We ran HSE06 + SOC on holes in WO2F2 (No. 26) and found that its highest power factor over relaxation time (300 K) is 9.6 ×10¹⁰ W/(m K² s), its highest power factor over relaxation time (600 K) is 19 ×10¹⁰ W/(m K² s) and its highest power factor over relaxation time (900 K) is 27 ×10¹⁰ W/(m K² s).

We ran HSE06 + SOC on holes in GaTaO4 (No. 109) and found that its highest power factor over relaxation time (300 K) is 5.6 ×10¹⁰ W/(m K² s), its highest power factor over relaxation time (600 K) is 15 ×10¹⁰ W/(m K² s) and its highest power factor over relaxation time (900 K) is 25 ×10¹⁰ W/(m K² s).

When holes in Ba3(BO3)P (No. 194) is calculated with r2SCAN + SOC, the highest power factor over relaxation time (300 K) is 25 ×10¹⁰ W/(m K² s) and the highest power factor over relaxation time (600 K) is 39 ×10¹⁰ W/(m K² s).

We ran HSE06 + SOC on electrons in As2S5 (No. 43) and found that its highest power factor over relaxation time (300 K) is 11 ×10¹⁰ W/(m K² s), its highest power factor over relaxation time (600 K) is 23 ×10¹⁰ W/(m K² s) and its highest power factor over relaxation time (900 K) is 29 ×10¹⁰ W/(m K² s).

We ran HSE06 + SOC on holes in ZnIn2Se4 (No. 82) and found that its highest power factor over relaxation time (300 K) is 7.7 ×10¹⁰ W/(m K² s), its highest power factor over relaxation time (600 K) is 27 ×10¹⁰ W/(m K² s) and its highest power factor over relaxation time (900 K) is 50 ×10¹⁰ W/(m K² s).

When electrons in TiSn2O6 (P42/mnm) is calculated with HSE06 + SOC, the highest power factor over relaxation time (600 K) is 16 ×10¹⁰ W/(m K² s) and the highest power factor over relaxation time (900 K) is 29 ×10¹⁰ W/(m K² s).

We ran HSE06 + SOC on electrons in GeB3 (No. 74) and found that its highest power factor over relaxation time (300 K) is 9.7 ×10¹⁰ W/(m K² s), its highest power factor over relaxation time (600 K) is 21 ×10¹⁰ W/(m K² s) and its highest power factor over relaxation time (900 K) is 31 ×10¹⁰ W/(m K² s).

We ran HSE06 + SOC on electrons in Ba2YTaO6 (I4/m) and found that its highest power factor over relaxation time (with a coefficient of at least 100 microvolt per K, 300 K) is 18 ×10¹⁰ W/(m K² s).

When holes in Ba2Bi2O5 (P21/c) is calculated with r2SCAN + SOC, the highest power factor over relaxation time (300 K) is 9.1 ×10¹⁰ W/(m K² s), the highest power factor over relaxation time (600 K) is 20 ×10¹⁰ W/(m K² s) and the highest power factor over relaxation time (900 K) is 23 ×10¹⁰ W/(m K² s).

When electrons in CdSb2 (No. 98) is calculated with r2SCAN + SOC (remark: The undoped crystal's own electrons and holes change the coefficient by 10 μV/K or more up to 10¹⁸ per cm³ at 300 K, up to 10¹⁹ at 600 K and up to 10¹⁹ at 900 K, and the second set's often at heavier doping and lower temperature too. Those values hang on the gap, and on giving electrons and holes the same relaxation time. r2SCAN usually makes a gap too narrow. HSE06 gives these bands a gap of 0.34 eV), the highest power factor over relaxation time (300 K) is 2.6 ×10¹⁰ W/(m K² s), the highest power factor over relaxation time (600 K) is 9.1 ×10¹⁰ W/(m K² s) and the highest power factor over relaxation time (900 K) is 19 ×10¹⁰ W/(m K² s).

When holes in AgNbTeO6 (No. 163) is calculated with r2SCAN + SOC (remark: The undoped crystal's own electrons and holes change the coefficient by 10 μV/K or more up to 10¹⁸ per cm³ at 600 K and up to 10¹⁹ at 900 K, and the second set's often at heavier doping and lower temperature too. Those values, of which some even have their sign reversed, hang on the gap, and on giving electrons and holes the same relaxation time. r2SCAN usually makes a gap too narrow. HSE06 gives these bands a gap of 1.99 eV), the highest power factor over relaxation time (300 K) is 15 ×10¹⁰ W/(m K² s), the highest power factor over relaxation time (600 K) is 23 ×10¹⁰ W/(m K² s) and the highest power factor over relaxation time (900 K) is 24 ×10¹⁰ W/(m K² s).

When holes in TiSnO4 (Cmmm) is calculated with HSE06 + SOC, the highest power factor over relaxation time (300 K) is 5.2 ×10¹⁰ W/(m K² s), the highest power factor over relaxation time (600 K) is 14 ×10¹⁰ W/(m K² s) and the highest power factor over relaxation time (900 K) is 27 ×10¹⁰ W/(m K² s).

We ran r2SCAN + SOC on holes in ErBi2O4Cl (P4/mmm) and found that its highest power factor over relaxation time (300 K) is 13 ×10¹⁰ W/(m K² s), its highest power factor over relaxation time (600 K) is 37 ×10¹⁰ W/(m K² s) and its highest power factor over relaxation time (900 K) is 54 ×10¹⁰ W/(m K² s).

When electrons in GaAsO4 (No. 20) is calculated with r2SCAN + SOC, the highest power factor over relaxation time (300 K) is 2.8 ×10¹⁰ W/(m K² s), the highest power factor over relaxation time (600 K) is 7.8 ×10¹⁰ W/(m K² s) and the highest power factor over relaxation time (900 K) is 14 ×10¹⁰ W/(m K² s).

When electrons in wurtzite BP is calculated with HSE06 + SOC, the highest power factor over relaxation time (with a coefficient of at least 100 microvolt per K, 300 K) is 5.5 ×10¹⁰ W/(m K² s) and the highest power factor over relaxation time (with a coefficient of at least 100 microvolt per K, 600 K) is 56 ×10¹⁰ W/(m K² s).

We ran r2SCAN + SOC on holes in CaPt3O6 (No. 65) (remark: The undoped crystal's own electrons and holes change the coefficient by 10 μV/K or more up to 10¹⁸ per cm³ at 300 K, up to 10²⁰ at 600 K and up to 10²⁰ at 900 K, and the second set's often at heavier doping and lower temperature too. Those values hang on the gap, and on giving electrons and holes the same relaxation time. r2SCAN usually makes a gap too narrow. HSE06 gives these bands a gap of 1.02 eV) and found that its highest power factor over relaxation time (300 K) is 36 ×10¹⁰ W/(m K² s), its highest power factor over relaxation time (600 K) is 52 ×10¹⁰ W/(m K² s) and its highest power factor over relaxation time (900 K) is 58 ×10¹⁰ W/(m K² s).

We ran r2SCAN + SOC on holes in skutterudite CoAs3 (remark: The undoped crystal's own electrons and holes change the coefficient by 10 μV/K or more up to 10¹⁹ per cm³ at 600 K and up to 10¹⁹ at 900 K, and the second set's often at heavier doping and lower temperature too. Those values hang on the gap, and on giving electrons and holes the same relaxation time. r2SCAN usually makes a gap too narrow. HSE06 gives these bands a gap of 0.58 eV) and found that its highest power factor over relaxation time (with a coefficient of at least 100 microvolt per K, 600 K) is 2.8 ×10¹⁰ W/(m K² s) and its highest power factor over relaxation time (with a coefficient of at least 100 microvolt per K, 900 K) is 5.2 ×10¹⁰ W/(m K² s).

We ran r2SCAN + SOC on holes in CsNaS (No. 129) and found that its highest power factor over relaxation time (300 K) is 10 ×10¹⁰ W/(m K² s), its highest power factor over relaxation time (600 K) is 27 ×10¹⁰ W/(m K² s) and its highest power factor over relaxation time (900 K) is 33 ×10¹⁰ W/(m K² s).

When electrons in CaGe(BO3)2 (No. 148) is calculated with HSE06 + SOC, the highest power factor over relaxation time (300 K) is 8.0 ×10¹⁰ W/(m K² s), the highest power factor over relaxation time (600 K) is 20 ×10¹⁰ W/(m K² s) and the highest power factor over relaxation time (900 K) is 30 ×10¹⁰ W/(m K² s).

We ran r2SCAN + SOC on electrons in SrBiO3 (No. 12) (remark: The undoped crystal's own electrons and holes change the coefficient by 10 μV/K or more up to 10¹⁸ per cm³ at 600 K and up to 10¹⁹ at 900 K, and the second set's often at heavier doping and lower temperature too. Those values hang on the gap, and on giving electrons and holes the same relaxation time. r2SCAN usually makes a gap too narrow. HSE06 gives these bands a gap of 0.97 eV) and found that its highest power factor over relaxation time (300 K) is 5.7 ×10¹⁰ W/(m K² s), its highest power factor over relaxation time (600 K) is 20 ×10¹⁰ W/(m K² s) and its highest power factor over relaxation time (900 K) is 38 ×10¹⁰ W/(m K² s).

When electrons in BaCa2Sb2 (No. 164) is calculated with r2SCAN + SOC, the highest power factor over relaxation time (300 K) is 11 ×10¹⁰ W/(m K² s), the highest power factor over relaxation time (600 K) is 29 ×10¹⁰ W/(m K² s) and the highest power factor over relaxation time (900 K) is 45 ×10¹⁰ W/(m K² s).

We ran r2SCAN + SOC on electrons in Ag2CuPSe4 (No. 82) (remark: The undoped crystal's own electrons and holes change the coefficient by 10 μV/K or more up to 10¹⁸ per cm³ at 900 K, and the second set's often at heavier doping and lower temperature too. Those values hang on the gap, and on giving electrons and holes the same relaxation time. r2SCAN usually makes a gap too narrow. HSE06 gives these bands a gap of 1.22 eV) and found that its highest power factor over relaxation time (with a coefficient of at least 100 microvolt per K, 300 K) is 1.2 ×10¹⁰ W/(m K² s) and its highest power factor over relaxation time (with a coefficient of at least 100 microvolt per K, 600 K) is 3.4 ×10¹⁰ W/(m K² s).

We ran r2SCAN + SOC on holes in Ag4HfTe4 (No. 121) and found that its highest power factor over relaxation time (with a coefficient of at least 100 microvolt per K, 300 K) is 6.7 ×10¹⁰ W/(m K² s).

When holes in Ag3Bi3SnSe8 (No. 166) is calculated with r2SCAN + SOC (remark: The undoped crystal's own electrons and holes change the coefficient by 10 μV/K or more up to 10¹⁹ per cm³ at 300 K, up to 10²⁰ at 600 K and up to 10²⁰ at 900 K, and the second set's often at heavier doping and lower temperature too. Those values hang on the gap, and on giving electrons and holes the same relaxation time. r2SCAN usually makes a gap too narrow. HSE06 gives these bands a gap of 0.45 eV), the highest power factor over relaxation time (300 K) is 27 ×10¹⁰ W/(m K² s), the highest power factor over relaxation time (600 K) is 68 ×10¹⁰ W/(m K² s) and the highest power factor over relaxation time (900 K) is 100 ×10¹⁰ W/(m K² s).

We ran r2SCAN + SOC on electrons in Ag2MgGeSe4 (No. 82) and found that its highest power factor over relaxation time (300 K) is 2.7 ×10¹⁰ W/(m K² s), its highest power factor over relaxation time (600 K) is 9.5 ×10¹⁰ W/(m K² s) and its highest power factor over relaxation time (900 K) is 18 ×10¹⁰ W/(m K² s).

We ran r2SCAN + SOC on holes in Na2AgSb (Cmcm) (remark: The undoped crystal's own electrons and holes change the coefficient by 10 μV/K or more up to 10¹⁸ per cm³ at 900 K, and the second set's often at heavier doping and lower temperature too. Those values hang on the gap, and on giving electrons and holes the same relaxation time. r2SCAN usually makes a gap too narrow. HSE06 gives these bands a gap of 0.99 eV) and found that its highest power factor over relaxation time (300 K) is 12 ×10¹⁰ W/(m K² s), its highest power factor over relaxation time (600 K) is 44 ×10¹⁰ W/(m K² s) and its highest power factor over relaxation time (900 K) is 72 ×10¹⁰ W/(m K² s).

We ran HSE06 + SOC on holes in ordered In0.25Al0.75N (No. 8) and found that its highest power factor over relaxation time (300 K) is 12 ×10¹⁰ W/(m K² s), its highest power factor over relaxation time (600 K) is 24 ×10¹⁰ W/(m K² s) and its highest power factor over relaxation time (900 K) is 40 ×10¹⁰ W/(m K² s).

We ran r2SCAN + SOC on electrons in BaAl4S7 (No. 31) and found that its highest power factor over relaxation time (600 K) is 23 ×10¹⁰ W/(m K² s) and its highest power factor over relaxation time (900 K) is 37 ×10¹⁰ W/(m K² s).

When holes in IrF3 (R-3c) is calculated with r2SCAN + SOC (remark: The undoped crystal's own electrons and holes change the coefficient by 10 μV/K or more up to 10¹⁸ per cm³ at 900 K, and the second set's often at heavier doping and lower temperature too. Those values hang on the gap, and on giving electrons and holes the same relaxation time. r2SCAN usually makes a gap too narrow. HSE06 gives these bands a gap of 3.11 eV), the highest power factor over relaxation time (300 K) is 8.1 ×10¹⁰ W/(m K² s), the highest power factor over relaxation time (600 K) is 14 ×10¹⁰ W/(m K² s) and the highest power factor over relaxation time (900 K) is 13 ×10¹⁰ W/(m K² s).

When electrons in beta-PbTeO3 is calculated with r2SCAN + SOC, the highest power factor over relaxation time (300 K) is 10 ×10¹⁰ W/(m K² s), the highest power factor over relaxation time (600 K) is 25 ×10¹⁰ W/(m K² s) and the highest power factor over relaxation time (900 K) is 37 ×10¹⁰ W/(m K² s).

We ran HSE06 + SOC on holes in Ca5Ga2As6 (No. 55) and found that its highest power factor over relaxation time (300 K) is 14 ×10¹⁰ W/(m K² s), its highest power factor over relaxation time (600 K) is 23 ×10¹⁰ W/(m K² s) and its highest power factor over relaxation time (900 K) is 29 ×10¹⁰ W/(m K² s).

When holes in MgHfNi2Bi2 (I-42d) is calculated with HSE06 + SOC, the highest power factor over relaxation time (with a coefficient of at least 100 microvolt per K, 300 K) is 2.6 ×10¹⁰ W/(m K² s), the highest power factor over relaxation time (with a coefficient of at least 100 microvolt per K, 600 K) is 12 ×10¹⁰ W/(m K² s) and the highest power factor over relaxation time (with a coefficient of at least 100 microvolt per K, 900 K) is 30 ×10¹⁰ W/(m K² s).